DFT results

[MACE-MPA-0 (machine-learned potential)] Ca3SiO5 [P-43m]: unit-cell volume (9 atoms) = 126.0 Å³
[r²SCAN] Ca2Zn2Sb2O [P63/mmc]: cell volume V = 312.3 Å³, number of formula units Z = 2
[PBE] InMnO3 [P63/mmc]: unit cell volume = 120.4 Å³, number of atoms in the cell = 10
[r²SCAN] Ir2MnW [Pmma]: volume of the unit cell = 114.8 Å³, number of formula units Z = 2
[r²SCAN] Ru6HfMg4As6 [Im-3m]: unit cell volume (34 atoms) = 556.6 Å³
[MACE-MPA-0 (machine-learned potential)] Fe2AlLaO6 [R32]: unit cell volume (hexagonal axes) = 349.0 Å³, number of formula units Z = 3
[r²SCAN+rVV10] cubic antiperovskite Ba3SbN [Pm-3m]: cell volume V (Z = 1) = 164.5 Å³
[r²SCAN] RhMnNb6 [I4/mmm]: unit cell volume = 270.4 Å³, number of atoms in the cell = 16
[PBE] InFe3O6 [R3]: cell volume (hexagonal axes) = 327.3 Å³, number of formula units Z = 3, volume per atom = 10.91 Å³
[r²SCAN] Ga4As2N3Sb3 [Cm]: conventional cell volume = 489.8 Å³, number of atoms in the cell = 24, volume per atom = 20.41 Å³
[LDA] LaPb2 [I41/amd]: unit cell volume = 373.7 Å³, number of formula units Z = 4
[PBEsol] M-YTaO4 [C2/c]: volume of the unit cell (24 atoms) = 289.8 Å³